{"compound": "ErMg2 Laves phase(0001) slab", "system": "terminated by half a layer of Er over Mg", "method": "r2SCAN", "work function [eV]": 3.51}
{"compound": "BaTi6O12", "space_group": "P-1, No. 2", "method": "r2SCAN+U", "elastic stiffness constant C45 [GPa]": 20.4, "elastic stiffness constant C46 [GPa]": -8.0, "elastic stiffness constant C56 [GPa]": 8.9}
{"compound": "KY2MnO5", "space_group": "Immm", "method": "r2SCAN", "T_MFA [K]": 363, "paramagnetic Curie–Weiss temperature [K]": -340, "bandwidth of the spin-wave dispersion [meV]": 49, "maximum spin-wave velocity [km s⁻¹]": 26}
{"compound": "YAgW2O8", "space_group": "C2/m, No. 12", "system": "T/K = 600", "method": "r2SCAN", "median mean free path of heat-carrying phonons [nm]": 1.1, "median vg (heat carriers) [km s⁻¹]": 1.6, "thermal-conductivity-weighted median phonon lifetime [ps]": 0.83}